Calculated properties

r2SCAN gives tetragonal BaCa3TiN4 (barium calcium titanium nitride) in I41/a, No. 88 a volume of the conventional unit cell of 2532 Å³ and a number of formula units Z of 16.
PBEsol gives cubic Mn-Fe compound MnFe7 in Fm-3m, No. 225 (remark: doubtful) a volume of the conventional unit cell (32 atoms) of 328.1 Å³ and a volume per atom of 10.25 Å³.
r2SCAN gives tetragonal Ba2In7Ge (barium indium germanide) in P-4m2, No. 115 a volume of the conventional unit cell (Z = 1) of 296.4 Å³.
r²SCAN+rVV10 gives orthorhombic Ge2Te2Se in Cmc21, No. 36 a volume of the conventional unit cell (20 atoms) of 523.0 Å³.
LDA predicts that orthorhombic CoPtGeSi in Pmc21, No. 26 has a volume of the conventional unit cell (Z = 2) of 107.0 Å³.
PBE+D4 predicts that tetragonal NaAgO (sodium silver oxide) in I4/mmm, No. 139 has a volume of the conventional unit cell (24 atoms) of 412.5 Å³.
PBEsol gives Pt2B in P4/mmm a volume of the conventional unit cell of 38.35 Å³ and a number of atoms in the cell of 3.
SevenNet-0 (machine-learned potential) predicts that rhombohedral Mg2HgO3 (magnesium mercury oxide) in R-3m, No. 166 has a volume of the conventional unit cell (hexagonal axes, 18 atoms) of 221.5 Å³.
r2SCAN predicts that cubic Nb2Co21B6 (niobium cobalt boride) in Fm-3m, No. 225 has a volume of the conventional unit cell (Z = 4) of 1143 Å³.
HSE06 predicts that Cu2O in Cmcm has a volume of the conventional unit cell (Z = 4) of 169.0 Å³ and a volume per atom of 14.09 Å³.
r2SCAN gives tetragonal Ba2InO3I in P4/nmm, No. 129 a volume of the conventional unit cell of 314.6 Å³ and a number of atoms in the cell of 14.
PBEsol gives chalcopyrite LiInSe2 a volume of the conventional unit cell of 412.5 Å³ and a number of atoms in the cell of 16.
r2SCAN predicts that monoclinic Zn2MoO4(TeO3) in P21, No. 4 has a volume of the conventional unit cell (Z = 2) of 312.0 Å³.
r2SCAN gives trigonal Ba-Ni-Ga compound Ba3Ni17Ga10 in P-3m1, No. 164 a volume of the conventional unit cell (Z = 1) of 455.4 Å³.
PBE predicts that YPt2Sn in P63/mmc has a volume of the conventional unit cell (Z = 2) of 164.6 Å³.
r²SCAN+rVV10 gives hexagonal HfSe (hafnium selenide) in P-6m2, No. 187 a volume of the conventional unit cell (2 atoms) of 38.26 Å³.